{"compound": "pyrite palladium diselenide", "method": "r²SCAN", "volume of the unit cell [Å³]": 242.7, "number of atoms in the cell": 12, "volume per atom [Å³]": 20.22}
{"compound": "TbLiSe2", "space_group": "R-3m", "method": "PBEsol", "volume of the unit cell (hexagonal axes) [Å³]": 268.6, "number of atoms in the cell": 12}
{"compound": "aluminum nitride", "space_group": "P63/mmc", "method": "MEAM (force field)", "volume of the unit cell (4 atoms) [Å³]": 35.83, "volume per atom [Å³]": 8.958}
{"compound": "aluminum oxyfluoride", "space_group": "Pnma", "method": "r²SCAN", "volume of the unit cell (12 atoms) [Å³]": 120.8}